We ran r²SCAN+rVV10 on Ag<sub>3</sub>Hg<sub>2</sub>In<sub>3</sub>Te<sub>8</sub> in P-4, no. 81 (for T = 300 K) and found that its Λ<sub>median</sub> of heat-carrying phonons is 28 nm, its median group speed of heat-conducting phonon modes is 1.5 km/s and its median τ<sub>ph</sub> (heat carriers) is 13 ps.
We ran r²SCAN+rVV10 on InGaCl<sub>4</sub> in Pnma, no. 62 (remark: has imaginary modes) and found that its frequency of the most unstable phonon mode is -17 cm^-1, its upper limit of the phonon spectrum is 396 cm^-1 and its frequency of the uppermost LO branch as q → 0 is 396 cm^-1.
We ran HSE06+TS (on r²SCAN+D4's structures) on As<sub>2</sub>Te<sub>2</sub>S in R-3m, no. 166 (scheme: MBD, parts: layers) and found that its exfoliation energy from HSE06 with the Tkatchenko–Scheffler correction is 17.5 meV Å⁻².
We ran HSE06 on Cs<sub>2</sub>Zn<sub>3</sub>PuF<sub>12</sub> in R-3m, no. 166 and found that its calculated E<sub>gap</sub> is 2.96 eV.